First-principles data

Compound	Space group	Functional	Density [g/cm³]	Energy above competing phases [meV/atom]	Cohesive energy [eV/atom]
PtSe$_4$TiTl$_2$	I4/mcm, no. 140	r2SCAN+rVV10	7.81	52	4.06
AsK$_3$Sb$_2$Sn$_3$	Cmc2$_1$, no. 36	r2SCAN+rVV10	4.27	3	2.88